| compound | symmetry | case | method | remark | result | experiment |
|---|---|---|---|---|---|---|
| triclinic Sc(AsF6)F2 | P-1, no. 2 | - | r2SCAN+rVV10 | - | net magnetization 0.0 μ_B/atom | - |
| cubic MnCo3N | Pm-3m, no. 221 | - | DFT (r2SCAN) | - | ε″ (interband, 0.5 eV) 11; ε″ (interband, 0.75 eV) 12; ε″ (interband, 1 eV) 16; ε″ (interband, 1.25 eV) 17; ε″ (interband, 1.5 eV) 17; ε″ (interband, 2 eV) 17 | - |
| tetragonal HfBi2 | P4/nmm, no. 129 | - | revTPSS | - | N(E) within ~0.2 eV of E_F 0.403 states/eV per atom | - |
| trigonal LiHf2Cl6 | P-31m, no. 162 | at 0.5 GPa | OFR2 | - | N(E) within ~0.2 eV of E_F 0.776 states/eV per atom | - |
| orthorhombic TiTa2Mo | Immm, no. 71 | Zr_{Ta}, 1 in 18 | PET-OMat-S (machine-learned potential) | - | substitution energy 0.5 eV | - |
| Sc2GaAlN4 | I-4 | -1.5% uniaxial strain along [110] | DFT (r2SCAN) | - | unit-cell parameter c 9.254 angstrom; mass per unit volume 4.019 g/cm^3; average nearest-neighbor distance 1.959 angstrom; minimum first-shell coordination distance d_min of Ga 1.972 angstrom; longest Ga bond length in the first coordination shell 1.974 angstrom; avg. transverse strain ε_T 0.557 % | - |
| rhombohedral Rb3H6TeO6Cl3 | R-3c, no. 167 | - | DFT (r2SCAN) | - | linear strain along a (%) per 1% increase in volume 0.17; Δc/c_0 in percent at a ΔV/V_0 of 1% 0.67 | - |
| monoclinic HgRuCl6 | C2/m, no. 12 | - | r2SCAN+rVV10 | - | E_above_hull 19 meV per atom; E_coh 2.71 eV/atom; mass per unit volume 4.31 g/cm^3; SOC-corrected formation energy -0.788 eV/atom | - |
| YPdGa2 | Cmcm | (110) surface, ending in 2 Ga over Pd | DFT (r2SCAN) | - | change in distance of the outermost Ga atoms from the slab midplane on relaxation -0.17 angstrom | - |
| orthorhombic Sc5Cr2C7 | Cmmm, no. 65 | - | DFT (r2SCAN) | - | stiffness matrix element C11 384 GPa; stiffness matrix element C12 67.9 GPa; stiffness matrix element C13 35.6 GPa; stiffness matrix element C22 325 GPa; stiffness matrix element C23 82.4 GPa; stiffness matrix element C33 313 GPa | - |
| W3Te2S4 | Fmm2 | - | r2SCAN+rVV10 | - | mass per unit volume 8.21 g/cm^3; E_hull (compound itself excluded from the hull) 27 meV per atom; E_coh 5.34 eV/atom | - |
| triclinic YbMnF6 | P-1, no. 2 | - | r2SCAN+U | - | nearest-neighbour Mn–F distance 1.87 angstrom; nearest-neighbour Yb–F distance 2.10 angstrom | - |
| tetragonal molybdenum monoboride | - | -0.8% biaxial strain in the (100) plane | DFT (r2SCAN) | - | unit-cell parameter c 16.83 angstrom; mass per unit volume 8.704 g/cm^3; average nearest-neighbor distance 2.086 angstrom; minimum first-shell coordination distance d_min of Mo 2.307 angstrom; longest Mo bond length in the first coordination shell 2.485 angstrom; strain along the (100) plane normal 0.556 % | unstrained MoB (tetragonal, I41/amd): a = 3.11, c = 16.95 Å; unstrained MoB (α, tetragonal, I41/amd): density = 8.77 g/cm³ |
| hexagonal Ti2AlC (0001)/cubic BN (100) stack, fit 2 | - | - | r2SCAN+rVV10 | this method failed a lab check: work of separation | work of separation 5.69 J m-2 | - |
| monoclinic CaLaAgTe3 | P2_1/m, no. 11 | - | DFT (PBEsol) | - | volume 30 Å^3/atom | - |
| HgGeSe | P3m1 | electrons | r2SCAN+SOC | The undoped crystal's own electrons and holes change the coefficient by 10 μV/K or more up to 10¹⁹ per cm³ at 300 K, up to 10¹⁹ at 600 K and up to 10²⁰ at 900 K, and the second set's often at heavier doping and lower temperature too. Those values hang on the gap, and on giving electrons and holes the same relaxation time. r2SCAN usually makes a gap too narrow. HSE06 gives these bands a gap of 0.20 eV | maximum PF/τ at room temperature 10 ×10¹⁰ W/(m K² s); maximum PF/τ at 600 K 34 ×10¹⁰ W/(m K² s); maximum PF/τ at 900 K 70 ×10¹⁰ W/(m K² s) | - |